Computed values

Compound & Symmetry & Theory & Volume of the unit cell [Å³] & Number of formula units Z \\
\hline
La$_6$As$_5$ & No. 12 & r2SCAN+rVV10 & 693.0 & 2 \\